First-principles data

formula & space group & system & functional & remark & result \\
\hline
Co$_3$Mn$_3$Sn$_2$O$_{16}$ & Cm, No. 8 & - & r2SCAN+U & - & C44 59.8 GPa; C55 59.8 GPa; C66 92.2 GPa; C15 -2.1 GPa; C25 -1.3 GPa; C35 1.0 GPa \\
Cu4Ag3Au2 & C2/m & - & r2SCAN meta-GGA & - & σ$_{abs}$/V for a small spherical nanoparticle in water at λ = 400–700 nm 32 μm²/μm³; σ$_{abs}$/V for a small spherical nanoparticle in water at λ = 700–1350 nm 0.94 μm²/μm³ \\
VPt3S3Se5 & Cm & sheet, 2 layers & r2SCAN+D3(BJ) & - & cleaving energy 0.45 J/m2 \\
europium oxyfluoride & R-3m, No. 166 & at 300 K & r2SCAN meta-GGA & - & 50% quantile of the κ$_L$-weighted phonon frequency distribution for a 100 nm grain size 95 1/cm; 90% quantile of the κ$_L$-weighted phonon frequency distribution for a 100 nm grain size 225 1/cm \\
ZrV$_2$SnSe$_8$ & C2, No. 5 & - & r2SCAN+D3(BJ) & - & average spacing between neighboring layers 6.052 angstrom \\
Cs$_2$LiTiF$_6$ & C2/m, No. 12 & - & r2SCAN+U shifted to the HSE06 gap & - & photon energy hν at the 1 per micron onset of direct absorption 7.69 eV; calculated absorption onset relative to the band gap 4.42 eV; photon energy hν at the 10 per micron onset of direct absorption 8.04 eV; direct absorption coefficient at 589 nm 0.00 per μm; ideal solar cell efficiency for a 0.5 μm thick absorber with direct absorption only 0.3 % \\
GeSiS$_3$ & P2$_1$/c, No. 14 & vanadium dopant on a Ge site, in the growth that favours it most & r2SCAN+rVV10 with HSE06 band edges & further charges may be stable & energy of defect formation with the Fermi level at the gap centre 1.19 eV \\
SrBiO$_3$ & C2/c, No. 15 & - & r2SCAN + SOC & The undoped crystal's own electrons and holes change the coefficient by 10 μV/K or more up to 10¹⁸ per cm³ at 600 K and up to 10¹⁹ at 900 K, and the second set's often at heavier doping and lower temperature too. Those values, of which some even have their sign reversed, hang on the gap, and on giving electrons and holes the same relaxation time. r2SCAN usually makes a gap too narrow. HSE06 gives these bands a gap of 1.29 eV & undoped Seebeck coefficient α at 600 K (scattering rate ∝ DOS) -693 μV/K; undoped Seebeck coefficient α at 900 K (scattering rate ∝ DOS) -466 μV/K \\